Simulation summary

r2SCAN run on Li₃NbO₄ (lithium niobium oxide) (Fmm2) finished: unit cell volume = 288.0 Å³, number of atoms in the cell = 32
PBE run on HfMoSe₄ (hafnium molybdenum selenide) (P4/mmm) finished: unit cell volume (Z = 1) = 133.0 Å³
PET-OMAD-S (machine-learned potential) run on GeSi3 (P-4m2) finished: unit cell volume (4 atoms) = 82.39 Å³
r2SCAN run on ZrRuSi (P-62m) finished: unit cell volume = 142.8 Å³, number of formula units Z = 3
r2SCAN run on SrSn₅ intermetallic (P6/mmm) finished: unit cell volume (6 atoms) = 172.3 Å³
SevenNet-l3i5 (machine-learned potential) run on SiGe7 (P-43m) finished: unit cell volume = 186.2 Å³, number of atoms in the cell = 8
PET-OMat-S (machine-learned potential) run on Sr₄SeTe₃ (Cmmm) finished: unit cell volume = 581.0 Å³, number of formula units Z = 2
r2SCAN run on KSr₂Nb₃O₁₀ (potassium strontium niobium oxide) (Amm2) finished: unit cell volume = 467.8 Å³, number of formula units Z = 2
PBE run on TlCoS₂ (thallium cobalt sulfide) (R3̄m) finished: unit cell volume (hexagonal axes) = 229.9 Å³, number of atoms in the cell = 12, volume per atom = 19.16 Å³
SevenNet-0 (machine-learned potential) run on LiScF₄ (lithium scandium fluoride) (R3̄m) finished: unit cell volume (hexagonal axes, Z = 3) = 206.3 Å³
r2SCAN run on Sc₅Co₂Au intermetallic (I4/mcm) finished: unit cell volume (Z = 4) = 604.8 Å³
SevenNet-0 (machine-learned potential) run on Tl₂PbI₂Cl₂ (Cm) finished: unit cell volume (Z = 2) = 594.3 Å³
PBEsol run on Pt2Ag (I4/mmm) finished: unit cell volume (Z = 2) = 92.97 Å³, volume per atom = 15.50 Å³
PBEsol run on cubic Zr₃N₄ finished: unit cell volume (Z = 4) = 301.5 Å³, volume per atom = 10.77 Å³
SevenNet-0 (machine-learned potential) run on pyrite-type PdS₂ finished: unit cell volume = 207.1 Å³, number of formula units Z = 4, volume per atom = 17.25 Å³
r2SCAN run on Tl3VO4 (P63) finished: unit cell volume = 344.2 Å³, number of formula units Z = 2